Computed values

When MoW16Sc15N48 (P1, No. 1) is calculated with r2SCAN meta-GGA, the mass per unit volume is 7.86 g cm⁻³ and the cohesive energy Ec is 6.34 eV per atom. When GaAlFe4La4 (C2, No. 5) is calculated with DFT (PBEsol), the mass per unit volume is 7.346 g cm⁻³, the average nearest-neighbor distance ⟨dNN⟩ is 2.569 Å, the unit cell dimension a is 9.297 Å, the cell parameter along the b axis is 5.646 Å, the c is 7.797 Å and the β (conventional cell) is 104.7 °. When Zn2Fe2Tc2O9 (P-3c1) is calculated with r2SCAN meta-GGA, the mass per unit volume is 6.15 g cm⁻³ and the cohesive energy Ec is 4.98 eV per atom. When 94.7HfO2-5.3Y2O3 glass (mol%) is calculated with r²SCAN+rVV10 (remark: a learned potential made the glass), the mass density ρm is 9.254 g cm⁻³, the elastic modulus (E) is 157.479 GPa, the average cation coordination number is 6.581, the mean nearest-neighbour bond distance is 2.136 Å and the formation energy is -3.752 eV per atom. When PtLa6Sb2 (P-62m, No. 189) is calculated with r²SCAN+rVV10, the mass per unit volume is 7.51 g cm⁻³. We ran r2SCAN meta-GGA on 4H-zinc sulphide and found that its mass per unit volume is 4.13 g cm⁻³, its formation energy with respect to competing phases is -598 meV atom⁻¹ and its cohesive energy Ec is 3.19 eV per atom. Experimentally, ZnS (wurtzite, P63mc) has a density of 4.09 g/cm³ (natural mineral). Experimentally, ZnS (β, F-43m) has a cohesive energy of 3.17 eV per atom (298 K). When GaAlMn2 (P4/mmm, No. 123) is calculated with DFT (PBEsol), the mass per unit volume is 6.731 g cm⁻³, the average nearest-neighbor distance ⟨dNN⟩ is 2.591 Å, the unit cell dimension a is 3.807 Å, the c is 3.516 Å and the Ga–neighbour distance averaged over the 12 closest atoms is 2.625 Å. We ran r²SCAN+rVV10 on ZrRb2Te3 (P21/c, No. 14) and found that its mass per unit volume is 4.70 g cm⁻³, its formation energy with respect to competing phases is -30 meV atom⁻¹ and its cohesive energy Ec is 3.75 eV per atom. We ran r²SCAN+U on NiGeTeO6 (P42nm, No. 102) and found that its mass per unit volume is 6.38 g cm⁻³ and its formation energy with respect to competing phases is -5 meV atom⁻¹. When Zn2IrCa (Cmcm, No. 63) is calculated with r2SCAN meta-GGA, the mass per unit volume is 7.98 g cm⁻³. When amorphous In91Sn9 oxide is calculated with r²SCAN+rVV10 (remark: a learned potential made the glass), the mass density ρm is 6.894 g cm⁻³, the elastic modulus (E) is 113.656 GPa, the average cation coordination number is 5.662, the mean nearest-neighbour bond distance is 2.152 Å and the formation energy is -1.778 eV per atom. We ran r²SCAN+rVV10 on Hf0.78La0.22O0.868N0.682 glass (remark: a learned potential made the glass) and found that its dens. is 8.89 g cm⁻³. When IrBa2O3 (Immm, No. 71) is calculated with r2SCAN meta-GGA, the mass per unit volume is 8.15 g cm⁻³, the formation energy with respect to competing phases is 61 meV atom⁻¹, the cohesive energy Ec is 5.39 eV per atom and the density of states at the Fermi level is 0.07 per eV per atom. When CrSi2O5 (C2/m, No. 12) is calculated with r²SCAN+U, the mass per unit volume is 2.60 g cm⁻³ and the formation energy with respect to competing phases is 64 meV atom⁻¹. When PbCdP2 (P-4m2, No. 115) is calculated with r2SCAN meta-GGA, the mass per unit volume is 5.851 g cm⁻³, the average nearest-neighbor distance ⟨dNN⟩ is 2.582 Å, the unit cell dimension a is 4.245 Å, the c is 6.010 Å and the mean distance d_avg of the 4 nearest atoms from the Pb site is 2.638 Å. When Y4AgGa3 (P-1) is calculated with r2SCAN meta-GGA, the mass per unit volume is 5.78 g cm⁻³, the formation energy with respect to competing phases is 26 meV atom⁻¹, the cohesive energy Ec is 4.11 eV per atom and the density of states at the Fermi level is 0.57 per eV per atom. When 62.3TiO2-28.4HfO2-9.3Ta2O5 glass (mol%) is calculated with r²SCAN+rVV10 (remark: a learned potential made the glass), the dens. is 6.29 g cm⁻³. When Hf2YCaN4 (P2/m, No. 10) is calculated with r2SCAN meta-GGA, the mass per unit volume is 8.76 g cm⁻³, the formation energy with respect to competing phases is -10 meV atom⁻¹ and the density of states at the Fermi level is 0.14 per eV per atom. We ran r²SCAN+rVV10 on Be4HgSe5 (I-4, No. 82) and found that its mass per unit volume is 5.54 g cm⁻³, its formation energy with respect to competing phases is 35 meV atom⁻¹ and its cohesive energy Ec is 3.75 eV per atom. When YSr4CsAs4 (P21/m, No. 11) is calculated with r2SCAN meta-GGA, the mass per unit volume is 3.95 g cm⁻³, the formation energy with respect to competing phases is 114 meV atom⁻¹ and the cohesive energy Ec is 3.57 eV per atom. We ran r²SCAN+rVV10 on ZnNi2As2 (P3m1, No. 156) and found that its mass per unit volume is 7.77 g cm⁻³, its formation energy with respect to competing phases is 162 meV atom⁻¹, its cohesive energy Ec is 3.65 eV per atom and its density of states at the Fermi level is 0.50 per eV per atom. We ran r²SCAN+rVV10 on B3C2N3 (R-3c, No. 167) and found that its mass per unit volume is 2.28 g cm⁻³, its formation energy with respect to competing phases is 73 meV atom⁻¹ and its cohesive energy Ec is 7.06 eV per atom. When CuScGe (P-62m, No. 189) is calculated with HSE06 hybrid DFT, the mass per unit volume is 6.14 g cm⁻³ and the formation energy with respect to competing phases is -78 meV atom⁻¹. When amorphous Fe56B23Y21 is calculated with r2SCAN meta-GGA (remark: a learned potential made the glass), the mass density ρm is 6.039 g cm⁻³ and the formation energy is 0.000 eV per atom. When NiSi2Se5F (P1, No. 1) is calculated with r²SCAN+rVV10, the mass per unit volume is 4.10 g cm⁻³, the formation energy with respect to competing phases is 44 meV atom⁻¹, the cohesive energy Ec is 4.04 eV per atom and the density of states at the Fermi level is 0.14 per eV per atom. When a random alloy of NbRh0.25Fe0.75P (Pnma, No. 62) is calculated with r2SCAN meta-GGA, the mass per unit volume is 8.17 g cm⁻³ and the excess volume over the linear Vegard interpolation between end members is 0.1 %. When CdMg2Se3 (Cc, No. 9) is calculated with r2SCAN meta-GGA, the mass per unit volume is 4.08 g cm⁻³, the formation energy with respect to competing phases is 4 meV atom⁻¹ and the cohesive energy Ec is 3.25 eV per atom. When zinc aluminum selenide (ZnAl2Se4) (Fd-3m, No. 227) is calculated with r2SCAN meta-GGA, the mass per unit volume is 4.86 g cm⁻³, the formation energy with respect to competing phases is 42 meV atom⁻¹ and the cohesive energy Ec is 3.63 eV per atom. As measured, ZnAl2Se4 (Fd-3m) has a density of 4.84 g/cm³ (spinel, metastable high-pressure phase, X-ray density). We ran r2SCAN meta-GGA on ZnAu2Sc (Fm-3m, No. 225) and found that its mass per unit volume is 12.05 g cm⁻³, its formation energy with respect to competing phases is 30 meV atom⁻¹, its cohesive energy Ec is 3.73 eV per atom and its density of states at the Fermi level is 0.45 per eV per atom. We ran r2SCAN meta-GGA on Mo4MnFe3Si4 (Pm) and found that its mass per unit volume is 7.57 g cm⁻³, its formation energy with respect to competing phases is 28 meV atom⁻¹, its cohesive energy Ec is 5.19 eV per atom and its density of states at the Fermi level is 0.58 per eV per atom. We ran DFT (PBEsol) on Zr3TiO8 (P-4m2, No. 115) and found that its mass per unit volume is 5.781 g cm⁻³, its average nearest-neighbor distance ⟨dNN⟩ is 2.031 Å, its unit cell dimension a is 3.537 Å, its c is 10.32 Å and its mean distance d_avg of the 4 nearest atoms from the Ti site is 1.987 Å. When amorphous Co88Zr12 is calculated with r2SCAN meta-GGA (remark: a learned potential made the glass), the dens. is 8.53 g cm⁻³.